Computed values

Task: estimate the r2SCAN+rVV10 result for melt-quenched amorphous As3S7 (remark: a learned potential made the glass).
Answer: harmonic heat capacity at 500 K 0.532 J g⁻¹ K⁻¹ and harmonic heat capacity at 600 K 0.538 J g⁻¹ K⁻¹

Q: What does r2SCAN+rVV10 give for melt-quenched amorphous gallium silicon tungsten oxide (Ga0.52Si0.28W0.2O1.94) (remark: a learned potential made the glass; the cells have voids)?
A: The harmonic heat capacity at 500 K is 0.553 J g⁻¹ K⁻¹ and the harmonic heat capacity at 600 K is 0.579 J g⁻¹ K⁻¹.